- Sc11Ru4 in Fm-3m: DFT (r2SCAN) one-dimensional rms displacement of Sc atoms at 298 K 0.106 Å, one-dimensional rms displacement of Ru atoms at 298 K 0.103 Å
- NaTm(SO4)2 in P2_1/m: DFT (r2SCAN) one-dimensional rms displacement of Na atoms at 298 K 0.145 Å, one-dimensional rms displacement of Tm atoms at 298 K 0.085 Å, one-dimensional rms displacement of S atoms at 298 K 0.087 Å, one-dimensional rms displacement of O atoms at 298 K 0.115 Å
- Al3CrO6 in Pc: r²SCAN+U one-dimensional rms displacement of Al atoms at 298 K 0.055 Å, one-dimensional rms displacement of Cr atoms at 298 K 0.048 Å, one-dimensional rms displacement of O atoms at 298 K 0.058 Å
- CsTi2Cl7 in P2_1/m: r²SCAN+U+rVV10 one-dimensional rms displacement of Cs atoms at 298 K 0.166 Å, one-dimensional rms displacement of Ti atoms at 298 K 0.127 Å, one-dimensional rms displacement of Cl atoms at 298 K 0.149 Å
- HfBeSi in P6_3/mmc: DFT (r2SCAN) one-dimensional rms displacement of Hf atoms at 298 K 0.056 Å, one-dimensional rms displacement of Be atoms at 298 K 0.075 Å, one-dimensional rms displacement of Si atoms at 298 K 0.060 Å
- Ni5O8 in R-3m: r²SCAN+U one-dimensional rms displacement of Ni atoms at 298 K 0.059 Å, one-dimensional rms displacement of O atoms at 298 K 0.068 Å
- GaAlN2 in Pmc21: DFT (r2SCAN) one-dimensional rms displacement of Ga atoms at 298 K 0.056 Å, one-dimensional rms displacement of Al atoms at 298 K 0.056 Å, one-dimensional rms displacement of N atoms at 298 K 0.060 Å
- Ca2Ge3O8 in C2/m: DFT (r2SCAN) one-dimensional rms displacement of Ca atoms at 298 K 0.073 Å, one-dimensional rms displacement of Ge atoms at 298 K 0.061 Å, one-dimensional rms displacement of O atoms at 298 K 0.074 Å
- Ba3Mo2O9 in R-3c: DFT (r2SCAN) one-dimensional rms displacement of Ba atoms at 298 K 0.108 Å, one-dimensional rms displacement of Mo atoms at 298 K 0.100 Å, one-dimensional rms displacement of O atoms at 298 K 0.115 Å
- ordered In0.75Al0.25Sb in I-42m: r²SCAN+rVV10 one-dimensional rms displacement of In atoms at 298 K 0.123 Å, one-dimensional rms displacement of Al atoms at 298 K 0.115 Å, one-dimensional rms displacement of Sb atoms at 298 K 0.112 Å
- MnP-type NiSi in Pnma: DFT (r2SCAN) one-dimensional rms displacement of Ni atoms at 298 K 0.065 Å, one-dimensional rms displacement of Si atoms at 298 K 0.068 Å
- arsenic anhydride in P2_12_12_1: DFT (r2SCAN) one-dimensional rms displacement of As atoms at 298 K 0.061 Å, one-dimensional rms displacement of O atoms at 298 K 0.089 Å